Computed values

[r2SCAN] orthorhombic Ni2SrP4 (Fddd): compression modulus = 110 GPa
[r²SCAN+rVV10] monoclinic Sc2DyRb3Te6 (C2/m): tellurium 5p occupation number per atom = 4.9, normalized first moment of the occupied Te 5p projected density of states about the VBM = -1.93 eV
[r2SCAN] orthorhombic Cu6HfSc (Pmm2): plasma frequency = 4.23 eV, rms Fermi velocity ⟨v_F²⟩^(1/2) = 4.72 ×10⁵ m/s, ρ0λ product = 14.0 ×10⁻¹⁶ Ω m², ωp,min = 3.80 eV, largest principal plasma frequency = 4.87 eV, ρλ along the most favorable axis = 10.8 ×10⁻¹⁶ Ω m²
[r2SCAN] MgHfZr (I4mm): density = 7.07 g/cm3, energy above the lowest-energy combination of other phases = 28 meV atom⁻¹, cohesive energy per atom = 4.58 eV/atom, DOS(EF) = 0.55 per eV per atom
[r2SCAN] orthorhombic ZrHf2S (Cmcm): electric field gradient Vzz at Hf = 5.47 ×10²¹ V/m², asymmetry parameter of the electric field gradient at Hf = 0.97, Hf quadrupolar coupling magnitude = 446 MHz, highest NQR transition frequency for Hf = 85.8 MHz, electric field gradient Vzz at Zr = 11.1 ×10²¹ V/m², asymmetry parameter of the electric field gradient at Zr = 0.15
[r²SCAN+D3(BJ)-ATM] tetragonal VY2AsO8 (I-4m2): directional harmonic mean hole mass ⟨1/mh*⟩⁻¹ = 3.808 m_0
[HSE06] InTa3Bi5 (P6/mmm), -2% biaxial strain in the (10-10) plane (remark: doubtful: the k-mesh, or the interpolation on it, may be too coarse): DOS near EF (about ±0.2 eV) = 0.443 states/eV per atom
[r²SCAN+rVV10 shifted to the HSE06 gap] trigonal HfK2Sb2O6 (P-3m1): long-wavelength index of refraction = 1.88, ε_inf = 3.52, n(589 nm) = 1.93, long-wavelength birefringence = 0.074, birefringence at a wavelength of 589 nm = 0.089, νd = 23
[r²SCAN+rVV10] CdCl2-type cadmium bromide (R-3m), at 300 K: median velocity of phonons carrying heat along the worst-conducting direction = 1.1 km/s, median relaxation time τ of the heat carriers in the most thermally resistive direction = 38 ps
[r2SCAN] orthorhombic Zn4IrCa (Pmma): unscreened plasma energy of the conduction electrons = 3.87 eV, smallest eigenvalue of the unscreened plasma frequency tensor = 3.08 eV, lowest volume plasmon energy Ep = 13.29 eV, localized surface plasmon resonance quality factor −ε1/ε2 at 633 nm = 0.66, absorptance averaged over the solar spectrum in the opaque limit = 36 %, visible light transmittance of a 10 nm film = 31 %
[r2SCAN] hexagonal Ir3BaGe2 (P6/mmm): ε2^inter(0.5 eV) = 71, ε2^inter(0.75 eV) = 36, ε2^inter(1 eV) = 38, ε2^inter(1.25 eV) = 21, ε2^inter(1.5 eV) = 19, ε2^inter(2 eV) = 15
[r2SCAN] SrNiGeSi2 (I4mm): ρλ product along the least favorable axis = 23.5 ×10⁻¹⁶ Ω m²